Simulation summary

Q: What does DFT (PBEsol) give for Li₅PS [P4/mmm]?
A: The volume of the unit cell is 97.06 Å³, the number of formula units Z is 1 and the volume per atom is 13.87 Å³.